Cu7Ag in Pmmm | r2SCAN | Cu 3d PDOS at EF (states/eV/Cu atom): 0.095 | Ag 4d PDOS at EF (states/eV/Ag atom): 0.052
melt-quenched amorphous Ta2O5-GeO2 (molar ratio 43.9:56.1) | r²SCAN+rVV10 (remark: a learned potential made the glass; this method failed its lab check; its conductivities tend to be low) | Allen-Feldman thermal conductivity at 100 K: 0.333 W/m-K | Allen-Feldman thermal conductivity at 150 K: 0.436 W/m-K | Allen-Feldman thermal conductivity at 200 K: 0.507 W/m-K | Allen-Feldman thermal conductivity at 250 K: 0.559 W/m-K | Allen-Feldman thermal conductivity at 400 K: 0.651 W/m-K | Allen-Feldman thermal conductivity at 500 K: 0.683 W/m-K
Sr2MoO5 in Pnma | HSE06 | calculated energy band gap: 3.56 eV
Sc4PdHg in P4/mmm | r²SCAN+rVV10 | formation energy: -0.45 eV/atom
Ti8NiZn3 in P4/mmm | r2SCAN (remark: metallic, and in good metals electrons carry most of the heat) | K/G: 2.20 | longitudinal sound velocity: 6.04 km s⁻¹ | transverse speed of sound: 3.21 km s⁻¹ | mean sound velocity vm: 3.59 km s⁻¹ | ΘD: 427 K | κph,min: 1.1 W/m-K
TbTiTaN4 in Pnma | r²SCAN+rVV10 | D_calc: 8.63 g/cm^3 | energy relative to the most stable decomposition products: -10 meV per atom
La2NCl3 in Ibam | r2SCAN (remark: without LO-TO splitting) | maximum zone-center phonon frequency (no LO-TO splitting): 559 cm⁻¹
Sr2Mn(BO3)2 in C2/m | r²SCAN+U | mean Bader atomic volume of strontium: 16.0 Å³ | mean Bader atomic volume of manganese: 9.8 Å³ | mean Bader atomic volume of boron: 1.6 Å³ | mean Bader atomic volume of oxygen: 14.2 Å³
Fe5Co3Pd2 in P4/mmm, (101) surface plane, 10.8 Å thick film | HSE06 | calculated energy band gap: 0.00 eV
CaAg2SiTe4 in I-42m | r²SCAN+SOC | relaxation-time-normalized electrical conductivity of the undoped crystal at 900 K: 0.00087 ×10¹⁸ per Ω m s
Sr2Co3O8 in P-1 | r²SCAN+U and HSE06 | static dielectric constant: 11.9
Zr3IrPdAuZn3 in P-6 | r2SCAN | elastic modulus c11: 220 GPa | elastic modulus c12: 113 GPa | elastic modulus c13: 118 GPa | elastic modulus c33: 167 GPa | elastic modulus c44: 65.0 GPa
ZrAt2Br in Cmcm | r²SCAN+rVV10 | ε1 at 633 nm: 5.8 | imaginary permittivity ε″ at 633 nm: 0.46
Bi2Ge2Se5 in P-3m1, electrons | HSE06+SOC | highest power factor normalised by the relaxation time at 300 K: 4.0 ×10¹⁰ W/(m K² s)
Ti2Ir in I4/mmm, Ir-193 Moessbauer spectrometry | r2SCAN | isomer shift at Ir nuclei with respect to a metallic Ir absorber: 1.41 mm/s
tetragonal HfO2(001) on Zr3GeO8(001) | r²SCAN+rVV10 | interface separation energy: 3.32 J/m² | shortest nearest-neighbor distance across the interface: 2.14 Å | interface dipole: 0.460 eV